First-principles data

## Co1 Ge1 Nb2 O8 [C2/m, monoclinic]
r2SCAN+U results
shear modulus G: 97 GPa
elastic modulus (E): 250 GPa

## intermetallic DyMgSn [I4/mmm, tetragonal]
r²SCAN results
shear modulus G: 42.8 GPa
elastic modulus (E): 104 GPa
Poisson ratio: 0.22
crystallographic density D_x: 6.67 g/cm^3
bulk modulus of elasticity: 62.5 GPa
universal elastic anisotropy index: 0.63